- Sb$_{2}$TeSe$_{2}$ in No. 160, holes: HSE06 with spin–orbit coupling S (600 K, doping 1e+18 cm⁻³) 298 μV/K, S (600 K, doping 1e+19 cm⁻³) 351 μV/K, S (600 K, doping 1e+20 cm⁻³) 214 μV/K, S (600 K, doping 1e+21 cm⁻³) 77 μV/K
- TaNi6Cd in P4/mmm: PBEsol volume per atom 12.1 Å3/atom
- CH$_{3}$SiNO in No. 62: G0W0+BSE E$_{b}$^exc of the direct-exciton ground state 2.700 eV, lowest bright exciton energy 7.682 eV, index of refraction n at a wavelength of 589 nm accounting for electron-hole attraction 1.598
- Cd5Te4S in R3m: r2SCAN+rVV10 and r2SCAN frequency ω of the strongest infrared-active mode 146 1/cm, band strength A of the most intense IR absorption 545 km/mol, total integrated IR intensity 1678 km/mol, maximum polar-mode LO frequency ω$_{LO}$ 281 1/cm
- BaAl(BO$_{3}$)F$_{2}$ (BABF) in No. 190, Vac$_{O}$ center: HSE06 (remark: further charges may be stable) transition level ε(+2/0) measured from the VBM 3.95 eV, transition level ε(+2/0) measured down from the CBM 4.35 eV, transition level ε(0/-1) measured from the VBM 7.57 eV, transition level ε(0/-1) measured down from the CBM 0.73 eV, transition level ε(-1/-2) measured from the VBM 7.71 eV, transition level ε(-1/-2) measured down from the CBM 0.59 eV
- Ga$_{4}$GeSb$_{2}$Se in No. 121: r2SCAN with spin–orbit coupling (remark: The undoped crystal's own electrons and holes change the coefficient by 10 μV/K or more up to 10¹⁹ per cm³ at 600 K and up to 10¹⁹ at 900 K, and the second set's often at heavier doping and lower temperature too. Those values, of which some even have their sign reversed, hang on the gap, and on giving electrons and holes the same relaxation time. r2SCAN usually makes a gap too narrow. HSE06 gives these bands a gap of 0.58 eV) Seebeck tensor component S$_{aa}$ at 300 K without doping -285 μV/K, Seebeck tensor component S$_{aa}$ at 600 K without doping -170 μV/K, Seebeck tensor component S$_{aa}$ at 900 K without doping -124 μV/K, Seebeck coefficient along c at zero doping and T = 300 K -314 μV/K, Seebeck coefficient along c at zero doping and T = 600 K -175 μV/K, Seebeck coefficient along c at zero doping and T = 900 K -123 μV/K
- Ba(N$_{3}$)$_{2}$ (barium azide) in No. 11: r2SCAN relative change in cell parameter a (%) for a relative volume change of 1% 0.27, axial strain ε$_{b}$ (%) at a volume strain of 1% 0.37, percent expansion of the c axis for 1% volume expansion 0.34
- Y$_{2}$Cu$_{7}$Zn$_{3}$ in No. 10: r2SCAN average Bader charge of Y 1.71 e, average Bader charge of Cu -0.42 e, average Bader charge of Zn -0.17 e
- Na$_{2}$H$_{4}$TeO$_{6}$ (sodium tellurate dihydrate) in No. 15: r2SCAN+rVV10 min. optical phonon freq. (Γ point) 60 1/cm, frequency of the highest optical mode at the Γ point (LO–TO splitting included) 3338 1/cm, out-of-plane static dielectric constant 6.54
- Hg$_{6}$S$_{2}$TeSe$_{3}$ in No. 1: PBEsol volume per atom 28.5 Å3/atom
- GeIBr in No. 156: r2SCAN+rVV10 shifted to the HSE06 gap real part of the refractive index at 589 nm with the electric field perpendicular to c 2.93, real part of the refractive index for E ∥ c at 589 nm 2.74
- Ag3TaTe2Se2 in Cmm2, electrons: r2SCAN with spin–orbit coupling maximum PF/τ at 300 K 12 ×10¹⁰ W/(m K² s), maximum PF/τ at 600 K 19 ×10¹⁰ W/(m K² s), maximum PF/τ at 900 K 20 ×10¹⁰ W/(m K² s)